{"formula": "zinc-blende BeSe", "sg": "F-43m, No. 216", "xc": "PET-MAD-S 1.6 (machine-learned potential)", "volume of the unit cell (8 atoms) [Å³]": 137.7, "volume per atom [Å³]": 17.21}
{"formula": "YAg₃Pd₈Bi₄", "sg": "I4/mmm, No. 139", "xc": "PBEsol", "volume of the unit cell [Å³]": 589.3, "number of formula units Z": 2, "volume per atom [Å³]": 18.42}
{"formula": "CsRbAs₃", "sg": "Fmmm, No. 69", "xc": "LDA", "volume of the unit cell [Å³]": 1383, "number of atoms in the cell": 40, "volume per atom [Å³]": 34.57}
{"formula": "Ba₅V₄AgO₁₅", "sg": "R-3m, No. 166", "xc": "PBE+U", "volume of the unit cell (hexagonal axes) [Å³]": 1022, "number of formula units Z": 3}